Simulation summary

[DFT-r2SCAN] Zr2MnAl3 [P63/mmc]: E_hull = 0.0 meV atom⁻¹, cohesive energy of the solid = 4.77 eV per atom, Fermi-level density of states = 0.47 per eV per atom, γ_bare = 6.60 mJ/(mol K²), crystal density = 5.03 g/cc
[DFT-r2SCAN] non-crystalline Cu₆₈N₃₂ (remark: a learned potential made the glass): DOS(E_F) = 0.46 per eV per atom, band-structure Sommerfeld coefficient γ_band = 1.3 ×10⁻⁴ k_B/K per atom
[DFT-r2SCAN] Fe₄Co₈GaSi₃ [#166]: E_hull = 0.0 meV atom⁻¹, cohesive energy of the solid = 4.97 eV per atom, Fermi-level density of states = 0.15 per eV per atom, γ_bare = 5.8 mJ/(mol K²), crystal density = 7.96 g/cc
[r²SCAN+rVV10] YAg₂SnCl₈ [#10]: E_hull = 68 meV atom⁻¹, cohesive energy of the solid = 3.52 eV per atom, Fermi-level density of states = 0.27 per eV per atom, γ_bare = 7.6 mJ/(mol K²), crystal density = 3.77 g/cc, formation enthalpy with spin-orbit coupling = -1.463 eV per atom
[DFT-r2SCAN] Sc2Pt3Cu3 [Pmmm]: E_hull = 80 meV atom⁻¹, cohesive energy of the solid = 5.32 eV per atom, Fermi-level density of states = 0.46 per eV per atom, γ_bare = 8.64 mJ/(mol K²), crystal density = 12.08 g/cc, formation enthalpy with spin-orbit coupling = -0.711 eV per atom
[r²SCAN+U] Sr₂CuFeO₆ [#123]: E_hull = 84 meV atom⁻¹, Fermi-level density of states = 0.39 per eV per atom, γ_bare = 9.2 mJ/(mol K²), crystal density = 5.71 g/cc
[DFT-r2SCAN] MgCu2Zn4 [I4/mmm]: E_hull = 82 meV atom⁻¹, cohesive energy of the solid = 2.27 eV per atom, Fermi-level density of states = 0.30 per eV per atom, γ_bare = 4.90 mJ/(mol K²), crystal density = 6.90 g/cc
[DFT-r2SCAN] VMo [Cmmm]: minimum optical phonon frequency ω_min at the Γ point (imaginary modes negative) = 240.8 cm⁻¹, average linear thermal expansion coefficient at 300 K = 5.985 ×10⁻⁶ K⁻¹, thermodynamic Grüneisen parameter γ_th at 300 K = 1.572, isobaric heat capacity at 300 K = 46.98 J/(mol K), entropy at 298.15 K = 53.02 J/(mol K)